First-principles data

* rhombohedral Bi1 Ca1 O6 Y2 (space group #146): r2SCAN calculated energy band gap 0.60 eV
* Bi₁.₇₅Cr₀.₂₅Te₃ (space group #166), randomly mixed alloy: HSE06 calculated energy band gap 0.81 eV
* La3ScSe6 (space group Cmc21): HSE06 calculated energy band gap 2.74 eV
* Y5PtTe4 (space group I4/mmm): r2SCAN+rVV10 calculated energy band gap 0.00 eV